## Ba2SbS3 in No. 71
r2SCAN+rVV10 results
ε′(633 nm): 2.8
absorptive part ε_2 of the complex permittivity for 633 nm light: 2.9